According to WC, tetragonal ordered Mg0.5Zn0.5Ag (P4/mmm) has a calculated energy band gap of 0.00 eV. At the HSE06 level, Hg2MgSeTe2 (Imm2) (at 3 GPa) shows a calculated energy band gap of 0.87 eV. At the r2SCAN+U level, MgMnGaO4 (P4122) shows a calculated energy band gap of 1.74 eV. At the PBEsol level, PbCdSTe (R3m) (at 0.5 GPa) (remark: doubtful: the gap is so narrow that the bands may be crossed or inverted) shows a calculated energy band gap of 0.03 eV.